{"compound": "HfTe₃O₈", "space_group": "Ia3̄", "method": "r²SCAN", "electron occupation of the 5d subshell per hafnium atom": 1.7, "centroid of the occupied Hf 5d PDOS (E_VBM = 0) [eV]": -3.38, "electron occupation of the 5s subshell per tellurium atom": 1.4, "centroid of the occupied Te 5s PDOS (E_VBM = 0) [eV]": -7.77, "electron occupation of the 5p subshell per tellurium atom": 1.9, "centroid of the occupied Te 5p PDOS (E_VBM = 0) [eV]": -3.90}